[r2SCAN+rVV10] Fm-3m Al(111) on P6222 NbSi2(0001): work of separation = 3.20 J/m², shortest distance across = 2.71 Å, contact potential = -0.0436 eV